First-principles data

| formula | symmetry | functional | result |
|---|---|---|---|
| orthorhombic Cd2Mg2STe2Se | Amm2 | GGA-PBEsol | cell volume V 468.2 Å³; number of formula units Z 2 |
| trigonal HfSn2O6 | P-31m | PET-MAD-S 1.6+D3(BJ) (machine-learned potential) | cell volume V (9 atoms) 108.1 Å³ |
| high-temperature hexagonal BaAl2O4 | - | r²SCAN | cell volume V 208.6 Å³; number of formula units Z 2 |
| tetragonal ScZr2Rh9 | P4/mmm | r²SCAN | unit cell volume 180.6 Å³; number of formula units Z 1; volume per atom 15.05 Å³ |